Computed values

Within r2SCAN, rhombohedral AlTa2C (R3m) is found to have a plasma energy of 5.07 eV, a vF,rms of 6.74 ×10⁵ m/s, a ρ0 × λ of 13.9 ×10⁻¹⁶ Ω m², a lowest free-carrier plasma energy of 2.38 eV, a ħω_p (max) of 5.98 eV and a ρλ along the most favorable axis of 10.2 ×10⁻¹⁶ Ω m².

Within r2SCAN, monoclinic Pt2Ir2Ni3 (C2/m) is found to have a plasma energy of 4.61 eV, a vF,rms of 3.12 ×10⁵ m/s, a ρ0 × λ of 8.22 ×10⁻¹⁶ Ω m², a lowest free-carrier plasma energy of 4.14 eV, a ħω_p (max) of 4.97 eV and a ρλ along the most favorable axis of 7.04 ×10⁻¹⁶ Ω m².